First-principles data

According to HSE06, BaMg2S3 in Immm has a unit cell volume of 276.4 Å³, a number of atoms in the cell of 12 and a volume per atom of 23.03 Å³.
According to GFN1-xTB (tight binding), TaNb₁₁ in Immm, orthorhombic has a unit cell volume (Z = 2) of 451.5 Å³.